Simulation summary

compound, symmetry, functional, result
Cs2 H3 O8 P1 Se1, No. 14, r2SCAN shifted to the HSE06 gap, refractive index extrapolated to infinite wavelength 1.55; optical permittivity ε_opt 2.42; refractive index at a wavelength of 589 nm 1.57; long-wavelength refractive-index anisotropy 0.032; refractive-index anisotropy at 589 nm 0.033; Abbe no. 67
Ca5 F2 N4 Nb1, No. 38, r²SCAN, elastic modulus c11 128 GPa; elastic modulus c12 49.9 GPa; elastic modulus c13 23.1 GPa; elastic modulus c22 118 GPa; elastic modulus c23 41.3 GPa; elastic modulus c33 167 GPa
Os on GaSb(110), -, r²SCAN, interfacial energy 1.50 J m⁻²
TiSiTe6, C2/m, r2SCAN+rVV10, enthalpy of formation -0.3 eV per atom